SrLaAgAu (Amm2, orthorhombic) was studied in r2SCAN, where its bulk elastic modulus equals 48 GPa.